Calculated properties

Task: estimate the vdW-DF-cx result for HO$_{2}$Sm [P6$_{3}$mc] (remark: 4f moments left out).
Answer: total spin moment per formula unit 0.00 μB

Task: estimate the PBEsol+SOC result for GeMnNi [P6$_{3}$/mmc] (remark: other calculations of this phase find no net moment).
Answer: total spin moment 2.63 μB/formula unit

Q: What does r2SCAN give for InN$_{2}$Y$_{3}$ [P6$_{3}$/mmc]?
A: The magnetic moment is 0.00 μB per formula unit.

Task: estimate the r2SCAN result for ZrNb5C5 [C2/m].
Answer: net moment per formula unit 0.00 μB

Q: What does r2SCAN give for Co$_{5}$V$_{3}$ [Cmmm]?
A: The net magnetic moment per formula unit is 9.01 μB.

Task: estimate the r2SCAN+rVV10 result for KF3 [I4/mcm].
Answer: net magnetic moment 0.00 μB/formula unit

Task: estimate the HSE06 result for ZrNbNi2Ge4 [P4mm].
Answer: total magnetic moment 1.42 μB per formula unit

Task: estimate the r2SCAN+rVV10 result for As$_{4}$BaIr$_{4}$Na [Cmmm].
Answer: magnetic moment per formula unit 0.00 μB

Task: estimate the r2SCAN result for BaCuN [C2/c].
Answer: magnetic moment per formula unit 0.00 μB

Q: What does r2SCAN give for Tl2AlCl9 [C2221]?
A: The net magnetic moment per formula unit is 0.00 μB.

Q: What does PBEsol give for CaSi$_{2}$Tc$_{2}$ [I4/mmm]?
A: The total magnetic moment is 0.00 μB/formula unit.

Q: What does r2SCAN give for CaGeNi [Pnma]?
A: The total spin moment is 0.00 μB per formula unit.

Task: estimate the rev-vdW-DF2 result for RbCuGaF6 [P312] (remark: another spin order may be lower).
Answer: magnetic moment per formula unit 1.00 μB

Q: What does r2SCAN+U give for Ca2TiMoO6 [P21/c]?
A: The net magnetic moment is 0.00 μB/formula unit.

Q: What does r2SCAN give for Pd2Si [P-62m]?
A: The net moment per formula unit is 0.00 μB.

Q: What does vdW-DF3-opt2 give for Ta2Tl2CS2 [R-3m]?
A: The net magnetic moment is 0.00 μB per formula unit.

Q: What does r2SCAN+rVV10 give for F$_{6}$TcTl$_{2}$ [P$\bar{3}$m1]?
A: The net moment per formula unit is 0.00 μB.

Task: estimate the r2SCAN result for B1 HoS (remark: 4f moments left out).
Answer: magnetic moment per formula unit 0.00 μB

Q: What does r2SCAN give for GaMo$_{4}$Si$_{7}$ [Pm]?
A: The magnetic moment per formula unit is 0.00 μB.

Task: estimate the r2SCAN result for B$_{4}$CTi$_{2}$V [P6$_{3}$/mmc].
Answer: total spin moment per formula unit 0.00 μB

Task: estimate the rev-vdW-DF2 result for BeS$_{3}$Si [C222$_{1}$].
Answer: total spin moment 0.00 μB per formula unit

Task: estimate the r2SCAN result for BaCuLaO$_{5}$Tl [P4mm].
Answer: net magnetic moment per formula unit 0.00 μB

Q: What does r2SCAN+rVV10 give for Ag2MgSiO4 [Pc]?
A: The magnetic moment is 0.00 μB/formula unit.

Q: What does r2SCAN give for AgCuO$_{6}$Se$_{2}$ [P2$_{1}$/c]?
A: The total magnetic moment per formula unit is 2.0 μB.

Q: What does r2SCAN give for O$_{4}$Tl$_{2}$W [P$\bar{3}$m1]?
A: The total magnetic moment is 0.00 μB per formula unit.

Task: estimate the LDA (VWN) result for MoReS$_{4}$ [P$\bar{6}$m2].
Answer: total spin moment 0.00 μB/formula unit

Task: estimate the r2SCAN result for Al$_{5}$Mn$_{3}$ [I4/mmm].
Answer: total magnetic moment 2.79 μB per formula unit

Q: What does r2SCAN give for HgO$_{6}$Ta$_{2}$ [Pbcn]?
A: The magnetic moment per formula unit is 0.00 μB.

Task: estimate the r2SCAN result for Ca$_{6}$NaO$_{18}$Si$_{4}$Ti [P$\bar{1}$].
Answer: total spin moment per formula unit 1.00 μB

Task: estimate the r2SCAN result for SmScSi [I4/mmm].
Answer: total magnetic moment 6.14 μB/formula unit

Q: What does r2SCAN give for CaEr$_{6}$Po$_{2}$Rh$_{2}$ [Imm2] (remark: 4f moments left out)?
A: The magnetic moment is 1.29 μB per formula unit.

Q: What does r2SCAN+rVV10 give for cubic Cu<sub>4</sub>Al<sub>4</sub>PSe<sub>6</sub>I [F-43m]?
A: The magnetic moment is 0.00 μB/formula unit.